At the LDA level, In3Ga3SeS2Te3 in P1 shows a volume of the unit cell (Z = 1) of 315.1 Å³ and a volume per atom of 26.26 Å³.